Computed values

MoW2Ru3Ni6 (space group C2/m, #12) / DFT-r2SCAN / cell volume V (24 atoms) 299.2 Å³
MgFeTiO4 (space group P41) / r2SCAN+U / cell volume 303.2 Å³ / number of formula units Z 4
Al2In2NPAs2 (space group Pmm2, #25) / PET-OMAD-S (machine-learned potential) / conventional cell volume 167.1 Å³ / number of atoms in the cell 8
Mg2Cd2Se3Te (space group Cm, #8) / PBE+D3(BJ) / unit-cell volume 457.1 Å³ / number of formula units Z 2
LaGd2In (space group P4/mmm) / DFT-r2SCAN (remark: not the ground state) / conventional cell volume (Z = 1) 125.8 Å³
InGaSeTe (space group P-6m2) / PET-OMat-S+D3(BJ) (machine-learned potential) / unit cell volume 237.4 Å³ / number of atoms in the cell 8
Co2Cu (space group I4/mcm, #140) / DFT-PBEsol / unit-cell volume 136.0 Å³ / number of atoms in the cell 12
Ga4AsSb3 (space group Amm2) / DFT-PBE / cell volume 454.6 Å³ / number of formula units Z 2 / volume per atom 28.41 Å³
ordered InP0.5Sb0.5 (space group Pmm2, #25) / PET-OMAD-S (machine-learned potential) / volume of the conventional unit cell 475.3 Å³ / number of atoms in the cell 16 / volume per atom 29.71 Å³
Nb2TiN3 (space group Immm, #71) / PET-OMat-S (machine-learned potential) / cell volume V (Z = 2) 126.8 Å³
MnO(SO4)·H2O (space group C2) / DFT-r2SCAN / conventional cell volume (40 atoms) 410.4 Å³ / volume per atom 10.26 Å³
Li3NbS4 (space group P-43m, #215) / DFT-PBE / unit cell volume (Z = 1) 228.0 Å³ / volume per atom 28.50 Å³